Calculations on ScGaAl$_{2}$O$_{6}$ [#15] with r2SCAN shifted to the HSE06 gap yield an onset of direct absorption at 1 per μm of 5.93 eV, a computed onset above band gap of 0.29 eV, an onset of direct absorption at 10 per μm of 6.66 eV, a direct absorption at 589 nm of 0.00 per μm and an efficiency of an ideal solar cell 0.5 μm thick by direct absorption of 0.0 %.

With r²SCAN, we obtain for Ta$_{2}$RuRh [#12] an interband ε2 (3 eV) of 22 and an interband ε2 (5 eV) of 14.

Calculations on electrons in Ba2ZnF6 [Cmce] with HSE06 + spin-orbit coupling yield a Seebeck coefficient at 300 K (doping 1e+18 per cm³) of -423 μV/K, a Seebeck coefficient at 300 K (doping 1e+19 per cm³) of -231 μV/K and a Seebeck coefficient at 300 K (doping 1e+20 per cm³) of -79 μV/K.

Calculations on UH8C14O6 [C2/m] with r2SCAN+rVV10 yield a hole mass (along b) of 2.5 m_e, a hole mass (at 15° from [10−1]) of 4.3 m_e and a hole mass (at 15° from [101]) of 12 m_e.